Simulation summary

[r2SCAN+SOC] Cu2ZnMnTe4 (I-42m, tetragonal): magnetocrystalline anisotropy coefficient = 1.28 MJ/m³, anisotropy energy E_ani = 1.7 meV per magnetic atom, μ₀M_spin = 0.17 T
[HSE06+SOC] CaTe2O5 (P2_1/c, monoclinic), conduction electrons: thermoelectric power at 900 K and a carrier density of 1e+18 cm⁻³ = -653 μV K⁻¹, thermoelectric power at 900 K and a carrier density of 1e+19 cm⁻³ = -456 μV K⁻¹, thermoelectric power at 900 K and a carrier density of 1e+20 cm⁻³ = -263 μV K⁻¹, thermoelectric power at 900 K and a carrier density of 1e+21 cm⁻³ = -100 μV K⁻¹
[DFT (r2SCAN)] Nb5Ga4 (P6_3/mcm, hexagonal): mean atoms-in-molecules (AIM) charge on Nb = 0.71 e, mean atoms-in-molecules (AIM) charge on Ga = -0.88 e
[DFT (r2SCAN)] HfZr2C3 (P-3m1, trigonal): plasma frequency ω_p = 3.4 eV, RMS Fermi speed = 0.67 ×10⁶ m/s, density of states at the Fermi level for both spins = 0.13 per eV per atom, total e–ph coupling constant = 0.19, electron-phonon coupling parameter for transport = 0.22, median phonon energy weighted by α_tr²F(ω)/ω = 56 meV